We ran r2SCAN+rVV10 on KCaAsCl₆ in P312 and found that its electron eff. mass (ab plane) is 2.1 m₀ and its me* along c is 1.2 m₀. We ran r2SCAN+rVV10 on Li₂ThCl₈ in C2/m and found that its electron effective mass at 22° from the normal to the ab plane is 1.1 m₀ and its electron effective mass me* at 3° to [101̄] is 16 m₀. We ran r2SCAN+rVV10 on CsAtCl₆ in R3̄m and found that its electron eff. mass (ab plane) is 1.5 m₀ and its me* along c is 0.68 m₀. When Cu₂HfSe₂S in C2/m is calculated with r²SCAN, the me* along b is 0.42 m₀, the electron effective mass me* at 10° to [101] is 1.2 m₀ and the me* at 24° from c is 3.0 m₀. When CsLiDy₂S₄ in Cmcm is calculated with r2SCAN+rVV10, the electron effective mass along a is 0.28 m₀, the me* along b is 0.82 m₀ and the me* along c is 1.5 m₀. When AgSiF₆ in P1̄ is calculated with r²SCAN, the me* at 5° from c is 8.2 m₀ and the me* (15° from a*) is 25 m₀. We ran r²SCAN on BaF₃ in R3̄m and found that its me* along c is 8.5 m₀. We ran r2SCAN+rVV10 on NaVO₂(IO₃)₂·H₂O in P2₁ and found that its me* along c is 2.9 m₀ and its me* along b is 4.0 m₀. We ran r2SCAN+rVV10 on KLuS2 in P63/mmc and found that its electron eff. mass (ab plane) is 0.49 m₀ and its me* along c is 0.68 m₀. We ran r2SCAN+rVV10 on K₂ThCl₈ in C2/m and found that its me* (19° from a*) is 13 m₀. When C7H9N in Fdd2 is calculated with r2SCAN+rVV10, the me* along c is 2.0 m₀, the electron effective mass along a is 6.8 m₀ and the me* along b is 19 m₀. When ZnNiO₂ in R3̄m is calculated with r2SCAN+U, the electron eff. mass (ab plane) is 0.27 m₀ and the me* along c is 0.27 m₀. When C₈H₅FeNO₂S in P1̄ is calculated with r2SCAN+rVV10, the electron mass 8° off the a-axis is 5.7 m₀, the electron effective mass me* at 19° to [011] is 14 m₀ and the electron effective mass me* at 18° to [011̄] is 26 m₀. When NH₄V₃O₈ in P2₁/m is calculated with r2SCAN+rVV10, the me* along b is 1.9 m₀ and the electron effective mass along a is 2.3 m₀. When Rb₂MnSc₂Se₆ in C2/m is calculated with r2SCAN+rVV10, the me* along b is 1.3 m₀, the electron mass 4° off the a-axis is 1.8 m₀ and the electron effective mass at 4° from the normal to the ab plane is 6.0 m₀. When Rb₅ScO₄ in Pmmn is calculated with r²SCAN, the electron effective mass along a is 0.50 m₀, the me* along b is 0.53 m₀ and the me* along c is 0.56 m₀. When C₈H₅NO in P2₁/c is calculated with r2SCAN+rVV10, the me* at 2° from c is 2.5 m₀, the me* along b is 9.1 m₀ and the me* (2° from a*) is 14 m₀. We ran r²SCAN on LaTiSbO₆ in P3̄1c and found that its electron eff. mass (ab plane) is 1.1 m₀. When Ta₂Ru₃Si₂ in R3m is calculated with r²SCAN, the electron eff. mass (ab plane) is 0.34 m₀ and the me* along c is 0.27 m₀. When BaMg2Sb2 in I4/mmm is calculated with r2SCAN+rVV10, the electron eff. mass (ab plane) is 0.32 m₀ and the me* along c is 1.2 m₀. When Ni₂PdF₆ in P3̄1m is calculated with r2SCAN+U, the electron eff. mass (ab plane) is 4.1 m₀ and the me* along c is 2.4 m₀. We ran r²SCAN on Ta2NbO7F in Cmmm and found that its me* along c is 0.26 m₀, its me* along b is 0.76 m₀ and its electron effective mass along a is 1.6 m₀. When Ca₂Fe₃O₈ in P1̄ is calculated with r2SCAN+U, the me* at 16° from c is 1.3 m₀ and the electron mass 3° off the a-axis is 5.9 m₀. When DySI in Pmmn is calculated with r2SCAN+rVV10, the electron effective mass along a is 0.54 m₀, the me* along b is 1.2 m₀ and the me* along c is 1.9 m₀.